Au2Nb [P6/mmm] by PBEsol + SOC -> superconducting temperature at other mu star (0.10) 0.00 K, superconducting temperature at other mu star (0.16) 0.00 K